tetragonal GaAlSb2 in P-4m2, No. 115 by DFT (PBEsol) -> G_VRH 30.31 GPa, Hill-averaged Young's modulus 76.45 GPa, c11 99.36 GPa, c12 21.51 GPa, c13 39.13 GPa
rhombohedral CaCu4As2 in R-3m, No. 166 by r2SCAN+rVV10 -> heat of formation -0.41 eV/atom
Cs2PtN2 in Immm by r2SCAN+rVV10 -> mean atomic volume 27.7 A^3/atom
orthorhombic Li2CaGeO4 in Pmn2_1, No. 31 by DFT (PBE) -> calculated density 3.27 g/cm³, energy of cohesion 4.91 eV/atom